We ran Meep, on r2SCAN with the gap of HSE06 on Rb3Se5 (P1, #1) and found that its efficiency of a flat lens's zone at 365 nm is 15.6 %.